DFT (PBEsol) gives RbLi2Bi in No. 166 a conventional cell volume (hexagonal axes, 12 atoms) of 369.6 Å³.